Computed values

| formula | symmetry | case | functional | remark | result | measured |
|---|---|---|---|---|---|---|
| In3NbTe2 | I4/mmm | - | PBEsol+DMFT | - | electronic specific heat coefficient 19.818 mJ/(mol K²) | - |
| PdAu6 | P4/mmm | - | r²SCAN | - | energy above the convex hull 51 meV per atom; E_coh per atom 3.52 eV per atom; density of states at the Fermi level 0.28 per eV per atom; bare Sommerfeld coefficient 4.62 mJ/(mol K²); crystal density 16.56 g/cm³; formation enthalpy with spin-orbit coupling -0.007 eV per atom | - |
| LiSmPd2P2 | P-3m1 | -2.4% uniaxial strain along [1-100] | PBEsol+DMFT | - | electronic specific heat coefficient 6.390 mJ/(mol K²) | - |
| Na6ZnSn2 | C2/m | - | r²SCAN | - | Cv (T = 50 K) 108.0 J/(mol K); Cv (T = 100 K) 176.4 J/(mol K); Cv (T = 200 K) 210.6 J/(mol K); Cv (T = 298 K) 217.8 J/(mol K); Cv (T = 600 K) 223.2 J/(mol K); Cv (T = 1000 K) 224.1 J/(mol K) | - |
| W2V2CN3 | Cmmm | on the lattice of Ti2V2CN3 | PBEsol+DMFT | - | electronic specific heat coefficient 18.536 mJ/(mol K²) | - |
| ZrPdSi | P-6m2 | - | PBEsol+DMFT | - | electronic specific heat coefficient 2.808 mJ/(mol K²) | - |
| amorphous Ti52Cu30Ir13Co5 | - | - | r²SCAN | a learned potential made the glass; some cells are partly ordered | vibrational entropy at 300 K 4.01 k_B per atom; ZPE 32.1 meV per atom | - |
| Y2Zn2Ga | Cmmm | - | r²SCAN | - | energy above the convex hull 95 meV per atom; E_coh per atom 3.29 eV per atom; density of states at the Fermi level 0.74 per eV per atom; bare Sommerfeld coefficient 8.70 mJ/(mol K²); crystal density 5.99 g/cm³ | - |
| Ag2GaAl4 | R-3m | - | r²SCAN | - | energy above the convex hull 31 meV per atom; E_coh per atom 3.27 eV per atom; density of states at the Fermi level 0.34 per eV per atom; bare Sommerfeld coefficient 5.60 mJ/(mol K²); crystal density 5.67 g/cm³ | - |
| FeIr2Ge4 | C2/m | - | r²SCAN | - | energy above the convex hull 110 meV per atom; E_coh per atom 5.05 eV per atom; density of states at the Fermi level 0.31 per eV per atom; bare Sommerfeld coefficient 5.04 mJ/(mol K²); crystal density 10.22 g/cm³; formation enthalpy with spin-orbit coupling -0.124 eV per atom | - |
| Nb3CuAu2Zn6 | Cmmm | - | PBEsol+DMFT | - | electronic specific heat coefficient 12.35 mJ/(mol K²) | - |
| TiVPd2Si4 | P4/mmm | - | PBEsol+DMFT | - | electronic specific heat coefficient 15.088 mJ/(mol K²) | - |
| Pd4S3O | I-42m | - | PBEsol+DMFT | - | electronic specific heat coefficient 1.456 mJ/(mol K²) | - |
| Mn4Zn5 | I4/mmm | - | r²SCAN | - | energy above the convex hull 20 meV per atom; E_coh per atom 2.34 eV per atom; density of states at the Fermi level 0.40 per eV per atom; bare Sommerfeld coefficient 8.37 mJ/(mol K²); crystal density 7.16 g/cm³ | - |
| Nb6PdGa | Pm-3 | - | PBEsol+DMFT | - | electronic specific heat coefficient 38.640 mJ/(mol K²) | - |
| CaMgGa2Al | I-4m2 | - | r²SCAN | - | energy above the convex hull 0.0 meV per atom; E_coh per atom 3.03 eV per atom; density of states at the Fermi level 0.22 per eV per atom; bare Sommerfeld coefficient 2.55 mJ/(mol K²); crystal density 3.67 g/cm³ | - |
| LaTiPt2Zn | I-4m2 | +0.75% biaxial strain in the (100) plane | PBEsol+DMFT | - | electronic specific heat coefficient 14.965 mJ/(mol K²) | - |
| CaMg3Au4 | P4/mmm | - | r²SCAN | - | energy above the convex hull 38 meV per atom; E_coh per atom 3.25 eV per atom; density of states at the Fermi level 0.31 per eV per atom; bare Sommerfeld coefficient 5.76 mJ/(mol K²); crystal density 9.79 g/cm³; formation enthalpy with spin-orbit coupling -0.637 eV per atom | - |
| TiV2O7 | Pa-3 | - | r²SCAN | - | S_vib(50 K) 21 J/(mol K); S_vib(100 K) 59 J/(mol K); S_vib(200 K) 139 J/(mol K); S_vib(298 K) 205 J/(mol K); S_vib(600 K) 350 J/(mol K); S_vib(1000 K) 469 J/(mol K) | - |
| Ba2Mg6ZnAl | R-3m | - | r²SCAN | - | energy above the convex hull 71 meV per atom; E_coh per atom 2.01 eV per atom; density of states at the Fermi level 0.42 per eV per atom; bare Sommerfeld coefficient 9.9 mJ/(mol K²); crystal density 2.91 g/cm³ | - |
| LaCo6As4 | P-6m2 | - | r²SCAN | - | energy above the convex hull 129 meV per atom; E_coh per atom 4.30 eV per atom; density of states at the Fermi level 0.54 per eV per atom; bare Sommerfeld coefficient 14.0 mJ/(mol K²); crystal density 8.50 g/cm³ | - |
| Li2Fe3SnO8 | Cc | - | r2SCAN+U | - | S_vib(50 K) 8 J/(mol K); S_vib(100 K) 42 J/(mol K); S_vib(200 K) 137 J/(mol K); S_vib(298 K) 231 J/(mol K); S_vib(600 K) 440 J/(mol K); S_vib(1000 K) 609 J/(mol K) | - |
| La6RhAg2C | P21/c | - | r²SCAN | - | energy above the convex hull 50 meV per atom; E_coh per atom 4.55 eV per atom; density of states at the Fermi level 0.98 per eV per atom; bare Sommerfeld coefficient 23.2 mJ/(mol K²); crystal density 6.61 g/cm³ | - |
| Ti2AlN MAX phase | - | - | r²SCAN | - | Cv (T = 50 K) 4.8 J/(mol K); Cv (T = 100 K) 27.2 J/(mol K); Cv (T = 200 K) 62.4 J/(mol K); Cv (T = 298 K) 78.4 J/(mol K); Cv (T = 600 K) 93.6 J/(mol K); Cv (T = 1000 K) 97.6 J/(mol K) | - |
| ScAuSi | F-43m | - | r2SCAN, harmonic | - | upper bound over lower bound of the lowest forbidden phonon frequency range (DFT-r2SCAN, 1 if there is none) 1.73; r2SCAN-calculated energy of zero-point motion 37.1 meV per atom; vib. entropy (298 K, r2SCAN) 91.5 J/(mol K) | - |
| Co5NiB2 | C2 | - | PBEsol+DMFT | - | electronic specific heat coefficient 86.16 mJ/(mol K²) | - |
| CoB | P-6m2 | - | PBEsol+DMFT | - | electronic specific heat coefficient 3.000 mJ/(mol K²) | CoB (Pnma): Sommerfeld coefficient 0.66 mJ/(mol K²) |
| Ca2Zn4In3Al | P-4m2 | - | r²SCAN | - | energy above the convex hull 75 meV per atom; E_coh per atom 2.39 eV per atom; density of states at the Fermi level 0.36 per eV per atom; bare Sommerfeld coefficient 8.5 mJ/(mol K²); crystal density 5.48 g/cm³ | - |
| Y6FeAs2 | P-62m | - | PBEsol+DMFT | - | electronic specific heat coefficient 30.033 mJ/(mol K²) | - |
| Ti4Ta2Ga3C3 | C2/c | - | r²SCAN | - | energy above the convex hull 0.0 meV per atom; E_coh per atom 6.30 eV per atom; density of states at the Fermi level 0.35 per eV per atom; bare Sommerfeld coefficient 10.0 mJ/(mol K²); crystal density 8.04 g/cm³; formation enthalpy with spin-orbit coupling -0.798 eV per atom | - |
| La3Ni4 | Cmcm | - | r²SCAN | - | energy above the convex hull 5 meV per atom; E_coh per atom 4.61 eV per atom; density of states at the Fermi level 0.70 per eV per atom; bare Sommerfeld coefficient 11.48 mJ/(mol K²); crystal density 7.71 g/cm³ | - |
| K2S2O5 | P21/m | - | r²SCAN | - | Cv (T = 50 K) 59.4 J/(mol K); Cv (T = 100 K) 105.3 J/(mol K); Cv (T = 200 K) 144.9 J/(mol K); Cv (T = 298 K) 166.5 J/(mol K); Cv (T = 600 K) 200.7 J/(mol K); Cv (T = 1000 K) 214.2 J/(mol K) | - |